Computed values

Fe3O4 [Cm, monoclinic] by r2SCAN+U → unit-cell volume 303.0 Å³, number of atoms in the cell 28, volume per atom 10.82 Å³
SrCaZr2O6 [Imm2, orthorhombic] by PBE+U → unit-cell volume 276.5 Å³, number of formula units Z 2
BaMg3 [P63/mmc, hexagonal] by r2SCAN+rVV10 → unit-cell volume (8 atoms) 270.7 Å³, volume per atom 33.84 Å³
thortveitite-type Sc2Ge2O7 [C2/m] by rigid-ion Morse (force field) → unit-cell volume (22 atoms) 276.9 Å³, volume per atom 12.59 Å³
ZrPdSi [P63mc] by DFT (r2SCAN) → unit-cell volume 102.6 Å³, number of formula units Z 2
Bi4O4SeTe [C2/m] by DFT-PBE → unit-cell volume (20 atoms) 400.1 Å³, volume per atom 20.00 Å³
LiBaNbO4 [I-4, tetragonal] by hybrid DFT (HSE06) → unit-cell volume 232.4 Å³, number of formula units Z 2
L10 FePt by DFT (r2SCAN) → unit-cell volume (Z = 1) 27.80 Å³
Ti2TaSi6 [C222, orthorhombic] by PET-OMAD-S (machine-learned potential) → unit-cell volume (Z = 2) 251.6 Å³, volume per atom 13.98 Å³
BaSr2 [Immm, orthorhombic] by DFT (r2SCAN) → unit-cell volume (6 atoms) 359.8 Å³
Sr6Ru2ZnO12 [C2/m, monoclinic] by DFT-PBEsol → unit-cell volume 568.0 Å³, number of atoms in the cell 42, volume per atom 13.52 Å³
Y3Ni7Cu2 [R-3m, rhombohedral] by DFT (r2SCAN) → unit-cell volume (hexagonal axes) 515.9 Å³, number of atoms in the cell 36
Hg8Zn3MnTe12 [P1, triclinic] by r2SCAN+rVV10 → unit-cell volume 781.4 Å³, number of formula units Z 1
BaSrBr2I2 [Imma, orthorhombic] by DFT (r2SCAN) → unit-cell volume (24 atoms) 892.1 Å³
Ti4CoAlN2 [P-6m2, hexagonal] by DFT (r2SCAN) → unit-cell volume 98.51 Å³, number of formula units Z 1
CrAu14Al [Amm2] by DFT (r2SCAN) → unit-cell volume 555.8 Å³, number of formula units Z 2
CsCl-type CdTe by TPSS → unit-cell volume (Z = 1) 53.14 Å³
CaCu2Si [P63/mmc, hexagonal] by hybrid DFT (HSE06) → unit-cell volume 145.5 Å³, number of atoms in the cell 8
Al4BN4P [Cm, monoclinic] by DFT (r2SCAN) → unit-cell volume 215.1 Å³, number of atoms in the cell 20
β-SbO2 [C2/c] by DFT (r2SCAN) → unit-cell volume 309.1 Å³, number of atoms in the cell 24
K5Na(IO3)6 [P1, triclinic] by DFT (r2SCAN) → unit-cell volume (60 atoms) 1048 Å³, volume per atom 17.46 Å³
Na5CuO2S [P4/mmm] by DFT (r2SCAN) → unit-cell volume (9 atoms) 165.4 Å³
LiAsO2 [R-3m, rhombohedral] by SevenNet-l3i5+D3(BJ) (machine-learned potential) → unit-cell volume (hexagonal axes, 12 atoms) 123.7 Å³, volume per atom 10.31 Å³
YAg2Pb2 [I4/mmm, tetragonal] by hybrid DFT (HSE06) → unit-cell volume 253.3 Å³, number of formula units Z 2
Y4Te5Se3 [Fmm2] by hybrid DFT (HSE06) → unit-cell volume 1270 Å³, number of formula units Z 4
InAl2PAs2 [P3m1] by GFN1-xTB (tight binding) → unit-cell volume 138.9 Å³, number of formula units Z 1
InBiO2 [P63/mmc, hexagonal] by PET-OMat-S (machine-learned potential) → unit-cell volume (Z = 2) 139.4 Å³, volume per atom 17.43 Å³
UCuSb2 [P4/nmm, tetragonal] by DFT-PBEsol → unit-cell volume 171.5 Å³, number of formula units Z 2, volume per atom 21.43 Å³
CaHgO2 [C2/m, monoclinic] by DFT-PBEsol → unit-cell volume 135.9 Å³, number of atoms in the cell 8
MgZnGeO4 [Imma, orthorhombic] by DFT-PBEsol → unit-cell volume (Z = 4) 286.3 Å³, volume per atom 10.23 Å³
Ag2Ga2GeO6 [C2/m, monoclinic] by MACE-MPA-0+D3(BJ) (machine-learned potential) → unit-cell volume (Z = 2) 286.2 Å³
Ba2Ni3 [P-3m1, trigonal] by DFT (r2SCAN) → unit-cell volume (Z = 1) 139.1 Å³, volume per atom 27.82 Å³